{"formula": "Zn2InTaN4", "sg": "No. 31", "xc": "r2SCAN", "remark": "signs depend on the cell's orientation", "Pockels tensor component r33 [pm/V]": -1.61, "Pockels tensor component r51 [pm/V]": 1.52, "Pockels tensor component r13 [pm/V]": 1.48, "Pockels tensor component r23 [pm/V]": 1.12, "Pockels tensor component r42 [pm/V]": 1.10}
{"formula": "InNb3O9", "sg": "No. 4", "xc": "r2SCAN", "remark": "signs depend on the cell's orientation", "Pockels tensor component r52 [pm/V]": -1.37, "Pockels tensor component r41 [pm/V]": -0.81}
{"formula": "Cu2CrS4", "sg": "No. 121", "xc": "r²SCAN and r²SCAN+rVV10", "remark": "signs depend on the cell's orientation", "Pockels tensor component r41 [pm/V]": -5.41, "Pockels tensor component r63 [pm/V]": -3.91}
{"formula": "BaSrCu2Se2F2", "sg": "No. 99", "xc": "r2SCAN", "remark": "signs depend on the cell's orientation", "Pockels tensor component r13 [pm/V]": 1.75, "Pockels tensor component r33 [pm/V]": -1.10, "Pockels tensor component r51 [pm/V]": 0.33}
{"formula": "LiGaSe2", "sg": "No. 33", "xc": "r2SCAN", "remark": "signs depend on the cell's orientation", "Pockels tensor component r33 [pm/V]": -2.38, "Pockels tensor component r23 [pm/V]": 1.09, "Pockels tensor component r51 [pm/V]": 1.08, "Pockels tensor component r42 [pm/V]": 1.06, "Pockels tensor component r13 [pm/V]": 1.05}
{"formula": "AgAlP2Se6", "sg": "No. 5", "xc": "r²SCAN and r²SCAN+rVV10", "remark": "signs depend on the cell's orientation", "Pockels tensor component r52 [pm/V]": -0.05, "Pockels tensor component r63 [pm/V]": 0.03}
{"formula": "SrAgInF6", "sg": "No. 102", "xc": "r2SCAN", "remark": "signs depend on the cell's orientation", "Pockels tensor component r13 [pm/V]": 0.41, "Pockels tensor component r33 [pm/V]": -0.23, "Pockels tensor component r51 [pm/V]": -0.05}
{"formula": "In2SnSe5", "sg": "P1", "xc": "r²SCAN and r²SCAN+rVV10", "remark": "signs depend on the cell's orientation", "Pockels tensor component r22 [pm/V]": 6.96, "Pockels tensor component r13 [pm/V]": 6.22, "Pockels tensor component r51 [pm/V]": 6.08, "Pockels tensor component r32 [pm/V]": -4.94, "Pockels tensor component r31 [pm/V]": -4.43, "Pockels tensor component r43 [pm/V]": -4.42}